First-principles data

Calculations on Al₀.₃₈K₀.₂₅Ca₀.₂₁Si₀.₁₆O₁.₂₂₅ glass with r²SCAN+rVV10 (remark: a learned potential made the glass; this method failed its lab check; its conductivities tend to be low) yield an Allen–Feldman thermal conductivity κ_AF at room temperature of 0.761 W/(m·K) and a thermal diffusivity α at room temperature of 0.386 mm²/s.
Calculations on Al₀.₃₉Si₀.₃₁Hf₀.₂₁Zr₀.₀₉O₁.₈₀₅ glass with r²SCAN+rVV10 (remark: a learned potential made the glass; this method failed its lab check; its conductivities tend to be low) yield an Allen–Feldman thermal conductivity κ_AF at room temperature of 0.866 W/(m·K) and a thermal diffusivity α at room temperature of 0.382 mm²/s.
Calculations on Sb₀.₂₆Se₀.₇₄ glass with r²SCAN+rVV10 (remark: this method failed its lab check; its conductivities tend to be low) yield an Allen–Feldman thermal conductivity κ_AF at room temperature of 0.154 W/(m·K) and a thermal diffusivity α at room temperature of 0.116 mm²/s.
Calculations on Si₀.₇₇Ca₀.₂₃O₁.₇₇ glass with r²SCAN+rVV10 (remark: a learned potential made the glass; this method failed its lab check; its conductivities tend to be low) yield an Allen–Feldman thermal conductivity κ_AF at room temperature of 0.856 W/(m·K) and a thermal diffusivity α at room temperature of 0.465 mm²/s.